{"compound": "ScNi3B2", "space_group": "Imma", "method": "r2SCAN", "volumetric mass density [g cm⁻³]": 6.62, "E_compound − E_competing phases [meV/atom]": 0, "cohesive energy [eV atom⁻¹]": 5.62, "density of states at the Fermi energy [per eV per atom]": 0.55}
{"compound": "Sc2Si2N4Se", "space_group": "P2_1/c, no. 14", "method": "r2SCAN+rVV10", "volumetric mass density [g cm⁻³]": 3.98, "E_compound − E_competing phases [meV/atom]": 164, "cohesive energy [eV atom⁻¹]": 6.01}
{"compound": "amorphous Zr63Si29Hf8 oxide", "method": "r2SCAN+rVV10", "remark": "a learned potential made the glass", "specific mass [g cm⁻³]": 4.90}
{"compound": "amorphous Sb39Ge17Te44", "method": "r2SCAN+rVV10", "remark": "a learned potential made the glass", "specific mass [g cm⁻³]": 5.84}